Calculated properties

orthorhombic NbTiBiO$_{6}$(110) [Pna2$_{1}$], against: TiO2 by band alignment (HSE06, as a correction to r²SCAN+rVV10) (remark: about 0.7 eV more on a face of like energy) => hole barrier Φ$_{h}$ from rutile TiO$_{2}$ at the HSE06 level -2.02 eV, lowest energy barrier for charge injection from rutile-phase TiO$_{2}$ with the HSE06 hybrid functional -2.02 eV